DFT results

## Re$_2$NaKO$_8$ (space group C2/m)
r²SCAN results
effective hole mass along a direction tilted 14° from the normal to the b–c plane: 3.8 m0
effective hole mass parallel to b: 7.2 m0
m$_h$ at 14° to [001]: 15 m0

## Na5Zr2F13 (space group C2/m)
r2SCAN+rVV10 results
magnetization M: 0.00 μ_B/atom

## NbZrF$_6$ (space group Fm$\bar{3}$m)
r²SCAN results
formation energy from the elements: -3.38 eV atom⁻¹

## GaNi$_9$Ca$_2$ (space group Cmmm)
r²SCAN results
fractional change in magnetic moment per fractional change in volume: 1.73
K: 134 GPa